Simulation summary

Sc₃TiIn₄ (P4/mmm) was studied in r2SCAN, where its interband ε2 averaged over 800–2500 nm equals 25.

Sr2IrGa7 (P-4m2) was studied in r2SCAN, where its interband ε2 averaged over 800–2500 nm equals 27.